Calculated properties

- Ag₂Cu₂Al₅In₃ [Fmm2, #42]: r2SCAN+SOC density of states within about 0.4 eV of the Fermi energy 0.287 states/eV per atom, AgCuIn₄–AgCuAl₄ mixing energy (P4/mmm endmembers as reference) 56.93 meV atom⁻¹
- HfMoSn₂S₈ [C2/m, #12], at a pressure of 2 GPa: r2SCAN+SOC density of states within about 0.4 eV of the Fermi energy 0.431 states/eV per atom
- LuSc₃B₈ [P6/mmm, #191]: HISS density of states within about 0.4 eV of the Fermi energy 0.208 states/eV per atom, arithmetic mean of the Voigt and Reuss shear moduli 217.4 GPa, VRH-averaged elastic modulus E 480.6 GPa, stiffness matrix element C11 537.3 GPa, stiffness matrix element C12 49.59 GPa, stiffness matrix element C13 58.92 GPa
- Ge₄C [R3̄m, #166], substitutional Al impurity at the Ge site (site 3 of 4), sublattice concentration 1/24: HISS density of states within about 0.4 eV of the Fermi energy 0.073 states/eV per atom
- CuSe [Cmcm], I substituting for Se (4-fold site), 1 in 18: r2SCAN density of states within about 0.4 eV of the Fermi energy 0.374 states/eV per atom
- Sr₂Ir₃AgGa₄ [P4̄m2, #115], neutral O interstitial, 30-atom supercell: r2SCAN+D3(BJ) density of states within about 0.4 eV of the Fermi energy 0.414 states/eV per atom
- Y₈AuGe₅ [I4̄, #82]: rev-vdW-DF2 density of states within about 0.4 eV of the Fermi energy 0.575 states/eV per atom
- MnRhCoAl [P4̄3m, #215]: LDA density of states within about 0.4 eV of the Fermi energy 0.698 states/eV per atom, spin polarization ratio near the Fermi energy 65.36 %, largest on-site spin moment 2.872 Bohr magnetons, total-energy difference E − E(ordered F4̄3m) 45.98 meV atom⁻¹
- NbFe₂In [Fm3̄m, #225]: HSEsol density of states within about 0.4 eV of the Fermi energy 0.002 states/eV per atom
- Au5AgSb [P4/mmm], As substituting for Sb, 1 in 4: PBEsol density of states within about 0.4 eV of the Fermi energy 0.367 states/eV per atom
- TiNbC [P3m1], 3 + 3 superlattice: PBEsol density of states within about 0.4 eV of the Fermi energy 0.757 states/eV per atom
- Cr₃CAs [Cmcm, #63]: OFR2 (remark: not the ground state) density of states within about 0.4 eV of the Fermi energy 0.892 states/eV per atom, spin polarization ratio near the Fermi energy 2.83 %, largest on-site spin moment 1.193 Bohr magnetons
- Sc₄AgZnGa₂ [R3̄m, #166], neutral Sc-on-Ga antisite defect, 32-atom supercell: r2SCAN+SOC density of states within about 0.4 eV of the Fermi energy 0.846 states/eV per atom
- Pt₂SnSb₃ [Pm, #6], neutral Pt vacancy (next to 4 Sb and 2 Sn), 24-atom supercell: PBEsol density of states within about 0.4 eV of the Fermi energy 0.370 states/eV per atom
- RhCo₄ [P6̄m2, #187], substitutional Ru impurity at the Rh site, doped with 16.7% ruthenium: r2SCAN+rVV10 density of states within about 0.4 eV of the Fermi energy 0.879 states/eV per atom, spin polarization ratio near the Fermi energy -51.80 %, total magnetization of the cell 47.56 Bohr magnetons, largest on-site spin moment 2.080 Bohr magnetons
- CaFeRhP2 [C2]: HSEsol density of states within about 0.4 eV of the Fermi energy 0.212 states/eV per atom
- ordered In₀.₆₂₅Ga₀.₃₇₅Bi [C2/m, #12]: r2SCAN+SOC (remark: doubtful) density of states within about 0.4 eV of the Fermi energy 0.501 states/eV per atom
- Ca₅Ge₃ [I4/mcm, #140], substitutional Al impurity at the Ge site (9-fold site), sublattice concentration 1/12: r2SCAN density of states within about 0.4 eV of the Fermi energy 0.407 states/eV per atom
- PtCu₃ [R3̄m, #166], substitutional Zn impurity at the Cu site (site 2 of 4), doped with 4.17% zinc: r2SCAN+D3(BJ) density of states within about 0.4 eV of the Fermi energy 0.340 states/eV per atom
- MnPd2Pt2Ni3 [P4/nmm], 2 + 2 superlattice: r2SCAN density of states within about 0.4 eV of the Fermi energy 0.873 states/eV per atom, spin polarization ratio near the Fermi energy -51.99 %, largest on-site spin moment 3.900 Bohr magnetons
- TiRh₂Pd [P4/mmm, #123], neutral Ti-on-Pd antisite defect, 32-atom supercell: HSE06 density of states within about 0.4 eV of the Fermi energy 0.571 states/eV per atom
- V2HfWS8 [Pmm2], on the lattice of V2TiWS8: HSE06+D3(BJ) density of states within about 0.4 eV of the Fermi energy 0.141 states/eV per atom, spin polarization ratio near the Fermi energy 27.95 %, largest on-site spin moment 0.971 Bohr magnetons
- ZrFe₅Ga₇ [C2, #5], neutral Ga vacancy (next to 6 Fe, 7 Ga and 1 Zr), 26-atom supercell: WC density of states within about 0.4 eV of the Fermi energy 0.608 states/eV per atom, spin polarization ratio near the Fermi energy -23.64 %, total magnetization of the cell 17.8 Bohr magnetons, largest on-site spin moment 2.230 Bohr magnetons
- NbV₂C₂ [R3̄m, #166], neutral C vacancy, 35-atom supercell: r2SCAN density of states within about 0.4 eV of the Fermi energy 0.480 states/eV per atom
- Sc₈Zr₂ZnHg [I4/mmm, #139]: HSE12s density of states within about 0.4 eV of the Fermi energy 1.026 states/eV per atom
- ZrPdIn₂ [P4/mmm, #123], substitutional Sn impurity at the In site, sublattice concentration 1/16: HSE06 density of states within about 0.4 eV of the Fermi energy 0.338 states/eV per atom
- MoSi2-type Ti2Pd [I4/mmm]: r2SCAN+rVV10 density of states within about 0.4 eV of the Fermi energy 0.681 states/eV per atom
- CrB2 [P63/mmc]: WC density of states within about 0.4 eV of the Fermi energy 0.383 states/eV per atom
- Mg6ZnAl [P-6m2], Ge substituting for Al, 1 in 6: HSE03 density of states within about 0.4 eV of the Fermi energy 0.335 states/eV per atom
- Zr₆MnIn₂ [P6̄2m, #189]: r2SCAN+rVV10 density of states within about 0.4 eV of the Fermi energy 1.022 states/eV per atom
- Ag₆Al [R3̄, #148], neutral Al vacancy, 28-atom supercell: r2SCAN density of states within about 0.4 eV of the Fermi energy 0.278 states/eV per atom
- WTi₂IrO₈ [Cmm2, #35]: optPBE-vdW density of states within about 0.4 eV of the Fermi energy 0.248 states/eV per atom